Simulation summary

1. monoclinic Cd₅B₃O₉F (Cm), free carriers (electrons): HSE06 + spin-orbit coupling Seebeck coefficient at room temperature and a carrier concentration of 1e+18 cm⁻³ -374 μV/K, Seebeck coefficient at room temperature and a carrier concentration of 1e+19 cm⁻³ -186 μV/K, Seebeck coefficient at room temperature and a carrier concentration of 1e+20 cm⁻³ -56 μV/K
2. rhombohedral CsSbF₆ (cesium hexafluoroantimonate) (R-3), free carriers (electrons): HSE06 + spin-orbit coupling Seebeck coefficient at room temperature and a carrier concentration of 1e+18 cm⁻³ -464 μV/K, Seebeck coefficient at room temperature and a carrier concentration of 1e+19 cm⁻³ -270 μV/K, Seebeck coefficient at room temperature and a carrier concentration of 1e+20 cm⁻³ -104 μV/K, Seebeck coefficient at room temperature and a carrier concentration of 1e+21 cm⁻³ -25 μV/K